- RbInBr3 (P-3, trigonal): r2SCAN+rVV10 energy above hull 0.0 meV/atom, cohesive energy 2.98 eV/atom, density 4.12 g/cm³
- huntite-type TbFe3(BO3)4: HSE06 electronic permittivity 3.85, refractive index 1.96, birefringence 0.080, reflectance below the gap 0.105, electronic polarisability 23.2 Å³ per formula unit
- TiWNi2Si2 (P2_1/m, monoclinic): r²SCAN lattice constant a 6.088 Å, lattice constant b 3.621 Å, lattice constant c 6.931 Å, density 8.812 g/cm³, mean distance to the nearest neighbour 2.367 Å, β of the conventional cell 91.20 °
- Ba4Ir3TaO12 (R-3m, rhombohedral), (10-14) face, terminated by a half-occupied layer of Ba2O2, with Ir beneath: r²SCAN computed gap at face 0.26 eV
- Sr2PtZn (Amm2): r²SCAN volume 28.6 Å³ per atom
- Ca2NF (Fd-3m, cubic), holes in the valence band: HSE06 + SOC (remark: The holes are so heavy that they may hop rather than move in bands, which the calculation assumes) highest power factor over relaxation time (300 K) 32 ×10¹⁰ W/(m K² s), highest power factor over relaxation time (600 K) 34 ×10¹⁰ W/(m K² s), highest power factor over relaxation time (900 K) 34 ×10¹⁰ W/(m K² s)
- MoTe2 (P6_3mc, hexagonal): r2SCAN+rVV10 elastic constant (C11) 126 GPa, elastic constant (C12) 34.5 GPa, elastic constant (C13) 13.8 GPa, elastic constant (C33) 35.1 GPa, elastic constant (C44) 8.4 GPa
- MnAgZnIn (P4mm, tetragonal), uniaxial ε_[110] = -2.25%, ε⊥ = 0: HSE06 (remark: doubtful: it relaxed to a cell whose proportions differ from the given one's by over 8%) magnetic moment 0.98 μB per atom
- C10H22N4O8 (P1): HSE06 computed least direct gap 4.19 eV, computed band gap with spin-orbit coupling 4.14 eV
- Tl3TaO4 (Imm2, orthorhombic), (011) face: r²SCAN surface energy 0.25 J/m²
- ScZr2As3 (C2/m): r²SCAN unscreened plasma energy of free electrons 2.78 eV, least unscreened plasma energy over polarisations 2.32 eV, lowest plasmon 18.30 eV, sunlight absorbed by an opaque piece 55 %, daylight through a 10 nm film 36 %, width of hyperbolic range 0.00 eV
- Cu6TiTaS8 (P-4m2): r²SCAN states at the Fermi level per eV per atom of its element (Cu 3d) 0.78, states at the Fermi level per eV per atom of its element (Ti 3d) 0.34, states at the Fermi level per eV per atom of its element (Ta 5d) 0.17, states at the Fermi level per eV per atom of its element (S 3p) 0.59